Simulation summary

[DFT (LDA)] MgYNi2Bi2 in P-3m1, no. 164: formation enthalpy = -0.30 eV atom⁻¹
[Meep, on r2SCAN] Y4Ni2InSi4 in C2/m, no. 12: polarization extinction ratio (PER) of the wire grid at 365 nm = 30.5 dB, TM transmittance of the wire-grid polarizer at 365 nm = 65 %
[DFT-PBEsol] ordered Hf0.75Ti0.25C in P4/mmm, no. 123: frequency of the lowest Γ-point optical mode (negative values denote imaginary frequencies) = 111.6 1/cm, basal-plane ρ_e-ph at 300 K = 20.18 μΩ-cm, c-axis electron-phonon resistivity at 300 K = 17.51 μΩ-cm, electron-phonon interaction constant lambda = 0.212, electron mean free path (EMFP) at 300 K = 17.16 nm
[r2SCAN with HSE06 band edges] Cu6Zn3As4S12 in R3, As on Zn's site, in the growth that favours it most (remark: further charges may be stable): charge-state +1 formation energy (E_F at the VB maximum) = 1.02 eV, charge-state -1 formation energy (E_F at the VB maximum) = 2.30 eV
[DFT-r2SCAN] Sr2BiIn3O8 in R3m, at 600 K: κ_lat = 2.3 W/m·K, lattice thermal conductivity κ_pure of isotopically pure material = 2.3 W/m·K, lattice thermal conductivity of a polycrystal with 100 nm grains = 1.8 W/m·K, lattice contribution to the thermal diffusivity = 0.93 mm²/s, isochoric heat capacity Cv = 2.47 MJ/(m³ K), specific-heat-weighted anharmonic phonon linewidth in percent of frequency = 5.8
[DFT-r2SCAN] Rb2YCu3F12 in C2, no. 5: effective mass of holes at 27° to the ab-plane normal = 3.8 mₑ, effective mass of holes in the b direction = 13 mₑ
[DFT-r2SCAN] Ti2RhCu in P4/mmm, no. 123: principal EFG component V_zz at the Cu site = 3.53 ×10²¹ V/m², asymmetry parameter of the electric field gradient at Cu = 0.00, modulus of the copper nuclear quadrupole coupling e²Qq/h = 18.8 MHz, highest Cu NQR frequency = 9.40 MHz
[DFT-PBEsol] HfPd3Zn2 in P4/mmm: DOS within ~0.2 eV of E_F = 0.419 states/eV per atom, orientationally averaged unscreened plasma frequency = 5.396 eV, ab-plane unscreened plasma frequency = 5.910 eV, c-axis Drude plasma frequency = 4.183 eV, mean ρ_0 × λ over crystal directions = 11.32 10⁻¹⁶ Ω m², ab-plane ρ × λ = 9.436 10⁻¹⁶ Ω m²
[r2SCAN+rVV10] C14H12Br2N2Pb in C2/c: principal EFG component V_zz at the N site = -6.81 ×10²¹ V/m², asymmetry parameter of the electric field gradient at N = 0.04, modulus of the nitrogen nuclear quadrupole coupling e²Qq/h = 3.37 MHz, highest N NQR frequency = 2.56 MHz, principal EFG component V_zz at the Pb site = 20.4 ×10²¹ V/m², asymmetry parameter of the electric field gradient at Pb = 0.13
[MACE-MPA-0 (machine-learned potential)] Nb3Mn2Fe in P4/mmm, no. 123 (remark: without LO-TO splitting): maximum zone-center phonon frequency (no LO-TO splitting) = 247 1/cm
[r2SCAN+rVV10] C16H16N6O8 in C2, no. 5: ΔE_hull = 350 meV atom⁻¹, cohesive energy = 4.86 eV atom⁻¹, density = 1.62 g cm⁻³
[DFT-HSE06] monoclinic Ba2BiSbO6, substitutional lanthanum on the barium site: (+/-) CTL above the VBM = 2.54 eV, (+/-) CTL below the CBM = 0.27 eV
[r2SCAN+SOC] ZrTi2Ni2Pd2As4 in Pm, no. 6, p-type conduction (remark: The undoped crystal's own electrons and holes change the coefficient by 10 μV/K or more up to 10²⁰ per cm³ at 300 K, up to 10²¹ at 600 K and up to 10²¹ at 900 K, and the second set's often at heavier doping and lower temperature too. Those values, of which some even have their sign reversed, hang on the overlap, and on giving electrons and holes the same relaxation time. r2SCAN can close a real gap): Seebeck coefficient α for a doping density of 1e+18/cm³ at 600 K = -8 uV/K, Seebeck coefficient α for a doping density of 1e+19/cm³ at 600 K = -8 uV/K, Seebeck coefficient α for a doping density of 1e+20/cm³ at 600 K = -1 uV/K, Seebeck coefficient α for a doping density of 1e+21/cm³ at 600 K = 39 uV/K
[r2SCAN+rVV10] Gd2SiAt2 in P-3m1, no. 164: separation of the two highest valence bands in the VBM spin channel = 0.00 eV
[r2SCAN+rVV10] hexagonal Zr(10-10)/cubic CdTe(110) stack (remark: this method failed a lab check: work of separation): ideal work of separation = 1.94 J m-2
[r2SCAN+SOC] Ba3CaNb2O9 in P-3m1, no. 164, p-type conduction: Seebeck coefficient α for a doping density of 1e+18/cm³ at 300 K = 756 uV/K, Seebeck coefficient α for a doping density of 1e+19/cm³ at 300 K = 558 uV/K, Seebeck coefficient α for a doping density of 1e+20/cm³ at 300 K = 360 uV/K, Seebeck coefficient α for a doping density of 1e+21/cm³ at 300 K = 170 uV/K